According to r2SCAN+rVV10, vanadium oxytrifluoride (P2₁2₁2₁, #19) has an energy spacing of the two uppermost valence bands of 0.00 eV.
According to r2SCAN with HSE06 band edges, Ag on CdS(10-10) (remark: this method failed a lab check: a barrier's change between two contacts on one III–V crystal; this method failed a lab check: a barrier's change between two nitrides or other such compounds on Si or Ge) has an n-type Schottky barrier of 0.566 eV and a p-type Schottky barrier of 1.60 eV. In experiments on Ag on CdS, the Schottky barrier for electrons is 0.56 eV (300 K, n-type; average where reported values spread).
According to r2SCAN+rVV10, Os(0001) on WC-ended W2C(110) (ζ-Fe2N structure) has an interfacial work of separation of 5.00 J/m2, an adhesion work (no more than twice the surface energy of the metal) of 5.00 J/m2, an angle of contact of 68.1 degrees and an equilibrium interfacial distance d_0 of 1.31 Å.
According to r2SCAN+rVV10, melt-quenched amorphous Si₀.₈₄Sr₀.₁₆O₁.₈₄ (remark: a learned potential made the glass; this method failed its lab check; its conductivities tend to be low) has a thermal conductivity (Allen-Feldman, 600 K) of 0.905 W/mK.
At the r2SCAN+rVV10 shifted to the HSE06 gap level, LiPaI₄ (C2/m, #12) shows a RI at 589 nm (50° from the c axis) of 2.25, a RI at 589 nm (vibration direction 20° from a) of 2.31 and an index of refraction along b at a wavelength of 589 nm of 2.37.
According to PBE0, hafnium-site magnesium complexed with hafnium-site titanium in baddeleyite-type hafnium oxide has a charge-state transition level (0/2-) referenced to the VBM of 1.76 eV and a charge-state transition level (2-/3-) referenced to the VBM of 4.74 eV.
According to r2SCAN, LaRuGe (P4/nmm, #129) has a dω/dP of the highest-frequency phonon of 3.3 cm-1/GPa, a Grüneisen constant of the highest-frequency vibration of 0.90, a lowest Grüneisen parameter among modes from 50 cm-1 upward of 0.4 and a B of 67 GPa.
At the r2SCAN+D3(BJ)-ATM level, the (112̄0) surface plane of In₅NP₄ (R3m, #160) (8.1 Å thin film) shows a calculated E_g of 1.2 eV.
According to HSE03, calcium-site magnesium in CaNiCu₄ (P6̄m2, #187) (25% Mg doping) has a density of states within about 0.4 eV of the Fermi energy of 0.293 states/eV per atom.
According to r2SCAN+U, LuV₂O₆ (P1̄, #2) has an electron effective mass m_e* at 26° from the (001) normal of 9.7 m_e, an electron effective mass at 19° from the a axis of 18 m_e and an electron effective mass at 9° from the normal to the ac plane of 42 m_e.
According to r2SCAN, LaZn2Sn2 (I4/mmm) has an absorption cross section per unit volume of a small sphere in water from 400 to 700 nm of 13 μm²/μm³ and an absorption cross section per unit volume of a small sphere in water from 700 to 1350 nm of 3.3 μm²/μm³.
According to r2SCAN, the (100) surface plane of Y₅Al₂Te₂ (Cmce, #64) has a surface energy γ of 0.5 J/m2.
At the r2SCAN+rVV10 level, LiScP₂S₆ (P3̄1c, #163) shows an E_hull of 0.0 meV atom⁻¹, a cohesive energy of 4.16 eV/atom and a theoretical density of 2.45 g/cm3.
According to r2SCAN+U, ZnNi₂O₄ (I4₁/a, #88) has a Ni–O nearest-neighbor distance of 1.89 Å and a Zn–O nearest-neighbor distance of 1.95 Å.
At the r2SCAN level, Mg₂Pd₃Sb₂ (R3m, #160) shows a real part of the relative permittivity at 633 nm of 2.7 and an imaginary part of the dielectric function at 633 nm of 5.3.
According to HSE06, SrPbN2 (I-42d) has a theoretical density of 7.322 g/cm3, a mean NN distance of 2.271 Å, a cell length a of 6.021 Å, a lattice parameter c of 8.079 Å and an average distance from the Pb site to its 4 nearest neighbors of 2.174 Å.